Formula  Symmetry  Method  Hg 5d orbital occupancy per atom  Mercury 5d band centre (filled states only, valence band top at zero) [eV]  Sn 5s orbital occupancy per atom  tin 5s band centre (filled states only, valence band top at zero) [eV]  Sn 5p orbital occupancy per atom  Cl 3p orbital occupancy per atom
Hg2SnCl2  R-3m  r2SCAN+rVV10  10  -5.21  2.0  -5.71  1.3  5.4